DFT results

With r²SCAN, we obtain for tetragonal BaRhZnIn2 in No. 123 (remark: metallic, and in good metals electrons carry most of the heat) a ratio of bulk modulus to shear modulus of 2.05, a longitudinal speed of sound of 3.94 km/s, a transverse sound velocity of 2.14 km/s, an average elastic wave velocity v_m of 2.39 km/s, a Debye characteristic temperature of 239 K and a minimum lattice thermal conductivity κ_min of 0.52 W/m-K.
With r²SCAN, we obtain for hexagonal KZn(CO3)F in No. 188 a ratio of bulk modulus to shear modulus of 2.71, a longitudinal speed of sound of 5.25 km/s, a transverse sound velocity of 2.61 km/s, an average elastic wave velocity v_m of 2.93 km/s, a Debye characteristic temperature of 372 K and a minimum lattice thermal conductivity κ_min of 1.1 W/m-K.
With r²SCAN, we obtain for hexagonal Y3MnAl3Si2 in No. 189 (remark: metallic, and in good metals electrons carry most of the heat) a ratio of bulk modulus to shear modulus of 1.28, a longitudinal speed of sound of 6.51 km/s, a transverse sound velocity of 4.03 km/s, an average elastic wave velocity v_m of 4.44 km/s, a Debye characteristic temperature of 492 K and a minimum lattice thermal conductivity κ_min of 1.1 W/m-K.
With r²SCAN, we obtain for tetragonal Ca2Ni4Ge3Si in No. 115 (remark: metallic, and in good metals electrons carry most of the heat) a ratio of bulk modulus to shear modulus of 2.35, a longitudinal speed of sound of 5.39 km/s, a transverse sound velocity of 2.81 km/s, an average elastic wave velocity v_m of 3.14 km/s, a Debye characteristic temperature of 373 K and a minimum lattice thermal conductivity κ_min of 0.97 W/m-K.
With r²SCAN, we obtain for rhombohedral SrMn4S8 in No. 166 (remark: metallic, and in good metals electrons carry most of the heat) a ratio of bulk modulus to shear modulus of 2.12, a longitudinal speed of sound of 4.45 km/s, a transverse sound velocity of 2.40 km/s, an average elastic wave velocity v_m of 2.68 km/s, a Debye characteristic temperature of 281 K and a minimum lattice thermal conductivity κ_min of 0.64 W/m-K.
With r²SCAN, we obtain for monoclinic RuRh3Pt4 in No. 12 (remark: metallic, and in good metals electrons carry most of the heat) a ratio of bulk modulus to shear modulus of 2.37, a longitudinal speed of sound of 5.10 km/s, a transverse sound velocity of 2.65 km/s, an average elastic wave velocity v_m of 2.97 km/s, a Debye characteristic temperature of 363 K and a minimum lattice thermal conductivity κ_min of 0.97 W/m-K.
Calculations on rhombohedral Ba3LaRhO6 in No. 167 with r²SCAN yield a ratio of bulk modulus to shear modulus of 2.09, a longitudinal speed of sound of 5.00 km/s, a transverse sound velocity of 2.70 km/s, an average elastic wave velocity v_m of 3.02 km/s, a Debye characteristic temperature of 351 K and a minimum lattice thermal conductivity κ_min of 0.88 W/m-K.
With r²SCAN, we obtain for tetragonal Sr2Ag4GaSn3 in No. 115 (remark: metallic, and in good metals electrons carry most of the heat) a ratio of bulk modulus to shear modulus of 3.27, a longitudinal speed of sound of 3.42 km/s, a transverse sound velocity of 1.59 km/s, an average elastic wave velocity v_m of 1.80 km/s, a Debye characteristic temperature of 184 K and a minimum lattice thermal conductivity κ_min of 0.44 W/m-K.